DFT results

MnCoS (P42/mmc) by BLYP (remark: another spin order may be lower) → net magnetic moment 4.59 μB/formula unit
AlTi$_2$TaN$_4$ (P6$_3$/mmc) by DFT (PBEsol) → total spin moment per formula unit 0.00 μB
Si$_2$O$_3$Cl$_2$ (P321) by r²SCAN+rVV10 → magnetic moment 0.00 μB per formula unit
MgZn4Se5 (Imm2) by HSEsol → total spin moment 0.00 μB per formula unit